At the DFT (r2SCAN) level, Hf3IrZn2 (P-3m1, No. 164) shows an occupation n_5d per Hf atom of 3.3, an occupied Hf 5d band center relative to the Fermi level of -2.83 eV, an occupation n_5d per Ir atom of 7.9, an occupied Ir 5d band center relative to the Fermi level of -3.78 eV, an occupation n_3d per Zn atom of 9.9 and an occupied Zn 3d band center relative to the Fermi level of -7.97 eV. At the DFT (r2SCAN) level, a (001)-oriented surface of Ti5Si4 (P41212, No. 92) (terminated by Ti over Ti and Si and, on the other side, terminated by Ti over Si) shows an averaged surface energy E_surf of 2.31 J m⁻² and an azimuthally averaged mean surface stress (tensile > 0) of 1.3 N/m. At the r²SCAN+rVV10 level, NaBa2AcTe4 (P2/m, No. 10) shows a nearest-neighbour bond length d(Ac–Te) of 3.31 angstrom, a nearest-neighbour bond length d(Na–Te) of 3.31 angstrom and a nearest-neighbour bond length d(Ba–Te) of 3.47 angstrom. According to DFT (r2SCAN), AgHf4S8 (R-3m, No. 166) has a total DOS at the Fermi energy calculated with SOC of 0.37 per eV per atom. According to DFT (r2SCAN), MnTc3O8 (C2/m) has a cell volume per atom of 10.6 Å^3/atom. At the DFT (r2SCAN) level, Cu2Zn (I41/amd) shows a free-carrier plasma energy without interband screening of 8.91 eV, a lowest of the three principal unscreened plasma energies of 8.56 eV, a first (lowest) plasmon energy of 10.95 eV, a LSPR quality factor −ε′/ε″ (λ = 633 nm) of 5.5, a percentage of solar radiation absorbed by an opaque slab of 17 % and a light transmittance τ_v of a 10 nm layer of 54 %. At the DFT (r2SCAN) level, In3VO6 (R-3, No. 148) shows a calculated E_gap of 0.00 eV. According to DFT (r2SCAN), Ni4Rh4Ga (I4/mmm, No. 139) has a free-carrier plasma energy without interband screening of 4.54 eV, a lowest of the three principal unscreened plasma energies of 4.34 eV, a LSPR quality factor −ε′/ε″ (λ = 633 nm) of 0.79, a percentage of solar radiation absorbed by an opaque slab of 26 %, a light transmittance τ_v of a 10 nm layer of 19 % and a width of the energy range where the principal components of Re ε differ in sign of 0.00 eV. According to DFT (r2SCAN), Ta3Ru (Immm, No. 71) has an elastic stiffness constant C44 of 110 GPa, an elastic stiffness constant C55 of 83.7 GPa and an elastic stiffness constant C66 of 93.1 GPa. At the DFT (r2SCAN) level, a neutral vacancy on the La sublattice (V_La) in BaLaGaO4 (P212121, No. 19) (La-rich) shows a formation energy without structural relaxation of 15.60 eV. According to DFT (r2SCAN), PdNi5 (Cmmm, No. 65) has a DOS near E_F (about ±0.2 eV) of 1.263 states/eV per atom, a near-E_F spin polarization of -76.56 % and a largest local magnetic moment (spin contribution) of 0.835 μ_B. At the r²SCAN+D4 level, a (01-15)-oriented surface of Sb8Se3 (R-3m, No. 166) shows a surface energy per unit area of 0.43 J m⁻². At the r²SCAN+rVV10 shifted to the HSE06 gap level, K3Br2Cl (P-3m1, No. 164) shows a zero-frequency electronic refractive index of 1.59, an electronic contribution to the dielectric constant of 2.54, a refractive index at 589 nm of 1.61, a long-wavelength birefringence of 0.001, a birefringence Δn at 589 nm of 0.001 and a V_d of 42. According to r²SCAN+U+rVV10, FeF2·2H2O (C2/m) has a separation of the two highest valence bands in the VBM spin channel of 1.61 eV. At the DFT (r2SCAN) level, ScZn2Ga (P4/mmm, No. 123) shows a DOS at E_F of 0.52 per eV per atom. According to r²SCAN+rVV10, Pm-3m HoTl(110) on F-43m BP(110) has a shortest nearest-neighbor distance across the interface of 2.55 angstrom and a dipole potential step across the interface of -1.53 eV. According to DFT (PBEsol), RbKAuAs (Ama2, No. 40) (at 1.5 GPa) has a lowest zone-center optical phonon frequency (negative if imaginary) of 46.38 cm⁻¹. According to DFT (r2SCAN), RuPt7 (Fm-3m, No. 225) has an interband part of Im ε(ω) at a photon energy of 3 eV of 11 and an interband part of Im ε(ω) at a photon energy of 5 eV of 4.6. At the DFT (r2SCAN) level, La2IrSn8 (P4/mmm, No. 123) shows an interband part of Im ε(ω) at a photon energy of 0.5 eV of 94, an interband part of Im ε(ω) at a photon energy of 0.75 eV of 61, an interband part of Im ε(ω) at a photon energy of 1 eV of 75, an interband part of Im ε(ω) at a photon energy of 1.25 eV of 56, an interband part of Im ε(ω) at a photon energy of 1.5 eV of 41 and an interband part of Im ε(ω) at a photon energy of 2 eV of 25. At the DFT (r2SCAN) level, SrIrGa2 (Cmcm, No. 63) shows a product of resistivity and electron mean free path along the least favourable axis of 38.1 ×10⁻¹⁶ Ω m². At the DFT (r2SCAN) level, Rb3TlF6 (I4/mmm) shows an electron effective mass of 0.67 m₀. At the DFT (r2SCAN) level, KSr2OsO5 (Immm, No. 71) shows a ΔE_hull of 0.0 meV/atom, a cohesion energy of 5.19 eV/atom, a D_calc of 5.90 g cm⁻³ and a spin-orbit-corrected formation energy per atom of -2.214 eV/atom. At the r²SCAN+rVV10 level, Y3Ag4AlS8 (C2/m, No. 12) shows an elastic stiffness constant C46 of -0.3 GPa. According to r²SCAN+rVV10 shifted to the HSE06 gap, CoSc6Br10 (P-1, No. 2) has a calculated absorption onset energy minus bandgap of 0.04 eV, a direct absorption edge (α = 10 μm⁻¹) of 1.82 eV, a 589 nm absorption coefficient due to k-conserving transitions of 20 per μm and an ideal solar conversion efficiency of a 0.5 micron thick PV cell without phonon-assisted absorption of 21.8 %. According to DFT (r2SCAN), HfZrBiAs (P-3m1, No. 164) has a colour parameter L* of 73, a CIELAB a* of 2, a colour coordinate b* of -4 and a CIE 1976 a,b chroma of 5. At the DFT (r2SCAN) level, Lu4S2TeSeH4 (C2/m, No. 12) shows a lowest zone-center optical phonon frequency (negative if imaginary) of 80.46 cm⁻¹, a ⟨ε_∞⟩ of 8.191 and a direction-averaged n(0) of 2.862. According to r²SCAN+rVV10 shifted to the HSE06 gap, Ba4SbAsO (Cmcm) has a calculated absorption onset energy minus bandgap of 0.03 eV, a direct absorption edge (α = 10 μm⁻¹) of 2.21 eV, a 589 nm absorption coefficient due to k-conserving transitions of 8.7 per μm and an ideal solar conversion efficiency of a 0.5 micron thick PV cell without phonon-assisted absorption of 31.5 %. At the DFT (r2SCAN) level, the (111) surface of La4MgIr (F-43m) (ending in 3 La over Mg3Ir) shows an E_vac − E_F of 2.71 eV. At the DFT (r2SCAN) level, Gd3NiSi2 (Pnma) shows an interband part of Im ε(ω) at a photon energy of 0.5 eV of 32, an interband part of Im ε(ω) at a photon energy of 0.75 eV of 28, an interband part of Im ε(ω) at a photon energy of 1 eV of 23, an interband part of Im ε(ω) at a photon energy of 1.25 eV of 22, an interband part of Im ε(ω) at a photon energy of 1.5 eV of 19 and an interband part of Im ε(ω) at a photon energy of 2 eV of 16. According to hybrid DFT (HSE06), CaSnVF6 (P-31c, No. 163) has a largest sphere-integrated V moment magnitude of 2.29 μ_B. According to DFT (r2SCAN), Lu2Cu(SO4)2(TeO3)2 (P-1, No. 2) has an rms vibrational amplitude of O in the a direction at 298 K of 0.111 angstrom, an rms displacement of O along the b axis at 298 K of 0.118 angstrom and a √⟨u_c²⟩ of O at 298 K of 0.120 angstrom. According to hybrid DFT (HSE06), a Se substitutional on Br (Se_Br) in PrOBr (P4/nmm, No. 129) (remark: further charges may be stable; 4f levels left out) has an ε(3+/2+) − E_v of 0.38 eV, an E_c − ε(3+/2+) of 5.15 eV, an ε(2+/0) − E_v of 0.70 eV, an E_c − ε(2+/0) of 4.83 eV, an acceptor ionization energy (0/1−) of 1.84 eV and an E_c − ε(0/1−) of 3.69 eV.